{"compound": "PtTa4Si", "space_group": "P4/nbm", "method": "PBE", "density [g/cm^3]": 15.33, "formation energy ΔEcp relative to the most competing phases [meV per atom]": 12, "E_coh per atom [eV/atom]": 7.62, "electronic DOS g(EF) [per eV per atom]": 0.24}
{"compound": "AlIn3Sb4", "space_group": "P-43m", "method": "PBEsol", "density [g/cm^3]": 5.371, "average nearest-neighbor distance [Å]": 2.738, "lattice parameter a [Å]": 6.426, "mean nearest-neighbour (NN) distance of aluminum for a coordination number of 4 [Å]": 2.692, "mean nearest-neighbour (NN) distance of indium for a coordination number of 4 [Å]": 2.814}
{"compound": "PuCrBa2O6", "space_group": "Fm-3m", "method": "r2SCAN+U", "density [g/cm^3]": 7.78, "formation energy ΔEcp relative to the most competing phases [meV per atom]": -32}
{"compound": "Au2Cs", "space_group": "P6/mmm", "method": "PBEsol", "density [g/cm^3]": 9.139, "average nearest-neighbor distance [Å]": 3.020, "lattice parameter a [Å]": 4.628, "lattice constant c [Å]": 5.160, "mean distance between the cesium site and the 12 closest atoms [Å]": 3.715}
{"compound": "Al5NaGe", "space_group": "P4/nmm", "method": "r2SCAN+rVV10", "density [g/cm^3]": 3.05, "formation energy ΔEcp relative to the most competing phases [meV per atom]": 43, "E_coh per atom [eV/atom]": 3.48, "electronic DOS g(EF) [per eV per atom]": 0.29}
{"compound": "Pb2K3Cl8", "space_group": "P-1", "method": "r2SCAN+rVV10", "density [g/cm^3]": 2.86, "formation energy ΔEcp relative to the most competing phases [meV per atom]": 106, "E_coh per atom [eV/atom]": 3.16}
{"compound": "SiO2", "space_group": "I-42d", "method": "LDA", "density [g/cm^3]": 3.04, "observed": "SiO2 (hexagonal quartz-like): density 2.65 g/cm³"}
{"compound": "3R-Nb2CS2", "method": "r2SCAN+rVV10", "density [g/cm^3]": 5.44, "E_coh per atom [eV/atom]": 6.53, "electronic DOS g(EF) [per eV per atom]": 0.31}